DFT results

At the r2SCAN level, CaPt2ZnGa (space group I-4m2) shows an incompressibility of 107 GPa.
At the r2SCAN level, LaRhAl4Si2 (space group R-3m) shows an incompressibility of 93 GPa.